[r2SCAN+rVV10] P-62m NaO(0001) on top of Pmc2_1 InGaN2(100) [wurtzite (11-20)]: work of separation = 1.17 J/m², shortest distance across = 1.93 Å, interface dipole = -3.57 eV
[r2SCAN+rVV10] Pm-3m LaSn3(100) on top of Cmcm MgTi2O5(001) (remark: this method failed a lab check: work of separation): work of separation = 1.31 J/m²
[r2SCAN+rVV10] R-3c ScBO3(10-11) on top of Cmc2_1 Si2N2O(110): work of separation = 1.77 J/m², shortest distance across = 1.62 Å, interface dipole = -1.37 eV
[r2SCAN+rVV10] Pm-3m NdCd(111) on top of P6_3/mmc Tl(0001): work of separation = 1.75 J/m², shortest distance across = 3.08 Å, contact potential = -1.14 eV
[r2SCAN+rVV10] Ag(111) on YAlO3(001) (orthorhombic perovskite structure) (remark: this method failed a lab check: a work of adhesion's change between two substrates): work of separation = 0.870 J/m², work of adhesion (at most twice the metal's surface energy) = 0.875 J/m², contact angle = 107 degrees
[r2SCAN+rVV10] Pm-3m LaSn3(110) on top of Pca2_1 HfO2(100) (remark: this method failed a lab check: work of separation): work of separation = 0.95 J/m²
[r2SCAN+rVV10] P4/mcc TaTe4(110) on P6/mmm YB2(11-20): work of separation = 1.40 J/m², shortest distance across = 2.28 Å, contact potential = 0.85 eV
[r2SCAN+rVV10] Pnma YF3(101) on top of P4_12_12 TeO2(110): work of separation = 0.50 J/m², shortest distance across = 2.27 Å, interface dipole = 0.64 eV
[r2SCAN+rVV10] Im-3m Nb(100) on Pmn21 Cu3PSe4(110) (remark: this method failed a lab check: work of separation): work of separation = 3.68 J/m²
[r2SCAN+rVV10] Fm-3m LiF(100) on top of P4_2/nmc ZrO2(001): work of separation = 0.481 J/m², shortest distance across = 2.00 Å, interface dipole = -1.30 eV
[r2SCAN+rVV10] P6/mmm NdGa2(0001) on Pnma TiSi(001): work of separation = 2.21 J/m², shortest distance across = 2.50 Å, contact potential = 0.350 eV
[r2SCAN+rVV10] BL V2CS2 (remark: this method failed a lab check: work of separation): work of separation = 0.404 J/m²
[r2SCAN+rVV10] Fd-3m LaPt2(100) on I41/amd TiO2(112) (remark: this method failed a lab check: work of separation): work of separation = 1.72 J/m²
[r2SCAN+rVV10] Pmmn Cu3Al(001) on top of R-3m B(10-11) (remark: this method failed a lab check: work of separation): work of separation = 3.45 J/m²
[r2SCAN+rVV10] R-3m Ba2NF(0001) on R-3m YOF(0001): work of separation = 1.00 J/m², shortest distance across = 2.19 Å, interface dipole = 0.164 eV
[r2SCAN+rVV10] P-6m2 MoP(0001) on top of P6_3/mmc Sm(0001): work of separation = 3.80 J/m², shortest distance across = 2.67 Å, contact potential = 2.50 eV